Calculations on Ba3CaPd in Pm-3m, #221 with DFT-r2SCAN yield a lightness (L*) of 79, a CIELAB red-green coordinate a* of 2, a b* of 23 and a C* of 24.
Calculations on Ni3Ga in I4/mmm, #139 with DFT-r2SCAN yield a lightness (L*) of 85, a CIELAB red-green coordinate a* of -1, a b* of 7 and a C* of 7.
Calculations on Y2ZrNiCu2Al3 in Amm2, #38 with DFT-r2SCAN yield a lightness (L*) of 77, a CIELAB red-green coordinate a* of 1, a b* of 0.00 and a C* of 1.
With DFT-r2SCAN, we obtain for Sr4SnBi in P4/mmm, #123 a lightness (L*) of 64, a CIELAB red-green coordinate a* of 1, a b* of -7 and a C* of 7.
With DFT-r2SCAN, we obtain for LiMnNiGe in F-43m, #216 a lightness (L*) of 72, a CIELAB red-green coordinate a* of -8, a b* of 0.00 and a C* of 8.
With DFT-r2SCAN, we obtain for TiRh in Cmmm, #65 a lightness (L*) of 77, a CIELAB red-green coordinate a* of 5, a b* of 3 and a C* of 6.
With DFT-r2SCAN, we obtain for Zr4Rh3Au in Imm2, #44 a lightness (L*) of 78, a CIELAB red-green coordinate a* of 0.00, a b* of 5 and a C* of 5.
Calculations on CuIn2SbO6 in R3, #146 with DFT-r2SCAN yield a lightness (L*) of 40, a CIELAB red-green coordinate a* of 0.00, a b* of -2 and a C* of 2.